With DFT (LDA), we obtain for NbPt7B [P4/mcc] a magnetic moment of 0.00 μB/formula unit. Calculations on BeThO3 [Pm-3m] with DFT-HSE06 yield a magnetic moment of 0.00 μB/formula unit. Calculations on ScAl(BO3)2 [P2/c, No. 13] with DFT-r2SCAN yield a magnetic moment of 0.00 μB/formula unit. With DFT-HSE06, we obtain for Ca3Zn3Te2O12 garnet a magnetic moment of 0.00 μB/formula unit. With r²SCAN+rVV10, we obtain for the potassium barium niobium sulfide KBa4Nb3S12 [P-1, No. 2] a magnetic moment of 0.00 μB/formula unit. With MS2, we obtain for lacunar spinel AlV4S8 [F-43m, No. 216] a magnetic moment of 7.00 μB/formula unit. Calculations on trivanadium tetrasulfide [C2/m, No. 12] with DFT-r2SCAN yield a magnetic moment of 0.00 μB/formula unit. With r²SCAN+rVV10, we obtain for the Nb-W-Tc compound Nb2WTc [Fm-3m, No. 225] a magnetic moment of 0.00 μB/formula unit. Calculations on the Ba-Ca-Mg compound BaCa6Mg2 [C2/m, No. 12] with DFT-r2SCAN yield a magnetic moment of 0.21 μB/formula unit. With DFT (LDA), we obtain for MoRu [Pm-3m] a magnetic moment of 0.00 μB/formula unit. With DFT-r2SCAN, we obtain for lead aluminate [P1, No. 1] a magnetic moment of 0.00 μB/formula unit. Calculations on B2 ScIr [Pm-3m, No. 221] with DFT-PBE yield a magnetic moment of 0.00 μB/formula unit. Calculations on the zirconium vanadium carbide Zr4VC4 [I4/m, No. 87] with PBEsol+SOC (remark: another spin order may be lower) yield a magnetic moment of 0.73 μB/formula unit. Calculations on the lanthanum rhenium phosphide LaRe2P2 [I4/mmm, No. 139] with DFT-PBE yield a magnetic moment of 0.00 μB/formula unit. With DFT-PBEsol, we obtain for lanthanum ferrite [R-3c, No. 167] (remark: other calculations of this phase find no net moment) a magnetic moment of 3.07 μB/formula unit. With DFT-r2SCAN, we obtain for TlCuZrSe3 [Cmcm] a magnetic moment of 0.00 μB/formula unit. Calculations on the Li-In compound Li3In [C2/m, No. 12] with DFT-PBE yield a magnetic moment of 0.00 μB/formula unit. Calculations on the gadolinium magnesium antimonide Gd6MgSb2 [P-62m, No. 189] with DFT-PBE yield a magnetic moment of 48.14 μB/formula unit. With DFT-r2SCAN, we obtain for the Pd-Au compound Pd5Au7 [Immm, No. 71] a magnetic moment of 0.00 μB/formula unit. Calculations on In3O2(OH)4F [P21/m, No. 11] with HSE06+D3 yield a magnetic moment of 0.00 μB/formula unit. Calculations on SrTh2SnBiSb [P3m1, No. 156] with r²SCAN+rVV10 yield a magnetic moment of 0.00 μB/formula unit. Calculations on the chromium telluride Cr7Te8 [C2/m, No. 12] with DFT-r2SCAN yield a magnetic moment of 25.86 μB/formula unit. With B1WC, we obtain for rhenium hexafluoride [P-31m, No. 162] (remark: another spin order may be lower) a magnetic moment of 1.00 μB/formula unit. Calculations on the iron nickel silicide FeNiSi4 [P4/mmm, No. 123] with DFT-PBE yield a magnetic moment of 0.00 μB/formula unit.